Computed values

Hf4BN3 (space group Pm-3m) by DFT-r2SCAN => softest optical mode frequency at q = 0 (negative if unstable) 148.9 cm-1, α_V/3 (300 K) 6.351 ppm/K, average Grüneisen parameter at room temperature 1.816, isobaric heat capacity C_p at room temperature 158.56 J/(mol K), third-law entropy at 298.15 K 170.72 J/(mol K)